Compound & Space group & Functional & Result \\
\hline
Cs₂NaVO₄ & P2₁/m, #11 & r²SCAN+rVV10 & shear modulus 18 GPa; Young's modulus of elasticity 47 GPa \\
Ca₂BiVO₆ & Cmc2₁, #36 & DFT (r2SCAN) & shear modulus 31.5 GPa; Young's modulus of elasticity 82 GPa \\
Er₂Ir₆B & Fm3̄m, #225 & DFT-PBE & shear modulus 118.6 GPa; Young's modulus of elasticity 304 GPa \\
U₅O₁₃ & Pbam, #55 & r²SCAN+U & shear modulus 64 GPa \\
GdAl₂Si₂ & P3̄m1, #164 & DFT-PBE & shear modulus 40.1 GPa; Young's modulus of elasticity 102 GPa \\
Li₂C₂O₄ & P2₁/c, #14 & r²SCAN+rVV10 & shear modulus 33.6 GPa; Young's modulus of elasticity 84.1 GPa \\
V3P & Pm-3n & DFT-PBE & shear modulus 126.8 GPa; Young's modulus of elasticity 317 GPa \\
AcBeGa & P63/mmc & DFT (r2SCAN) & shear modulus 32.4 GPa; Young's modulus of elasticity 82 GPa \\
Gd₂Pt & Pnma, #62 & DFT (r2SCAN) & shear modulus 20 GPa; Young's modulus of elasticity 55 GPa \\
CaTaN₂ & R3̄m, #166 & DFT (r2SCAN) & shear modulus 157.7 GPa; Young's modulus of elasticity 380 GPa \\
RbUO₃Cl & P2₁/m, #11 & DFT (r2SCAN) & shear modulus 16 GPa; Young's modulus of elasticity 40 GPa \\
ScRuP & P6̄2m, #189 & DFT (r2SCAN) & shear modulus 109 GPa; Young's modulus of elasticity 275 GPa \\
Pd₂HgSn₃ & R3m, #160 & DFT (r2SCAN) & shear modulus 20.8 GPa; Young's modulus of elasticity 57.9 GPa \\
ZrBe₂ & Fd3̄m, #227 & DFT-PBE & shear modulus 64 GPa; Young's modulus of elasticity 161 GPa \\
Li₂CaSnS₄ & I4̄2m, #121 & DFT (r2SCAN) & shear modulus 14.4 GPa; Young's modulus of elasticity 38 GPa \\
Tl₂WO₄ & C2, #5 & r²SCAN+rVV10 & shear modulus 12 GPa; Young's modulus of elasticity 31 GPa \\
Hf3Cd & R3m & DFT (r2SCAN) & shear modulus 57 GPa; Young's modulus of elasticity 144 GPa \\
NaLiGeO₃ & C2/m, #12 & DFT (r2SCAN) & shear modulus 85.5 GPa; Young's modulus of elasticity 209 GPa \\
SrCaCdPb & F4̄3m, #216 & DFT (r2SCAN) & shear modulus 24 GPa; Young's modulus of elasticity 59 GPa \\
PbF₄ & I4/mmm, #139 & DFT (r2SCAN) & shear modulus 28 GPa; Young's modulus of elasticity 70 GPa \\
Hf₁₂Ta₂Sn & R3̄, #148 & DFT (r2SCAN) & shear modulus 21.8 GPa; Young's modulus of elasticity 61.6 GPa \\
Cs₂LiAgPo₂ & P4̄m2, #115 & r²SCAN+rVV10 & shear modulus 7 GPa; Young's modulus of elasticity 20 GPa \\
PaPtSi & P3̄m1, #164 & DFT (r2SCAN) & shear modulus 65 GPa; Young's modulus of elasticity 173 GPa \\
InAlMoO6 & P321 & r²SCAN+U & shear modulus 84 GPa \\